Calculated properties

- VCo2B4 (space group Immm): r2SCAN Fermi-level density of states 0.30 per eV per atom
- Sr2MnO3S (space group P4/nmm, no. 129): r2SCAN Fermi-level density of states 0.14 per eV per atom
- LaSc2Mg (space group Immm, no. 71): r2SCAN Fermi-level density of states 0.88 per eV per atom
- Sr2IrPtAl4 (space group Amm2): r2SCAN Fermi-level density of states 0.46 per eV per atom